At the r2SCAN level, Ca<sub>4</sub>N<sub>2</sub>HBr (R-3m, no. 166) shows a conventional cell volume (hexagonal axes, 24 atoms) of 437.8 Å³.
At the rigid-ion Morse (force field) level, scandium oxide (C2/m, no. 12) shows a conventional cell volume of 243.7 Å³, a number of formula units Z of 4 and a volume per atom of 12.18 Å³.
At the PET-OMAD-S (machine-learned potential) level, tantalum phosphide (P-6m2, no. 187) shows a conventional cell volume (Z = 1) of 30.90 Å³.
According to r2SCAN, WOsB4 (Pmma) has a conventional cell volume of 110.3 Å³ and a number of formula units Z of 2.